Q: What does r²SCAN+D3(BJ) give for S4 V1 Zr1 (P2/m)?
A: The volume of the unit cell (Z = 1) is 120.1 Å³.

Q: What does BEEF-vdW give for Ba3 O3 S4 Ta2 (P63)?
A: The unit-cell volume is 575.4 Å³, the number of atoms in the cell is 24 and the volume per atom is 23.98 Å³.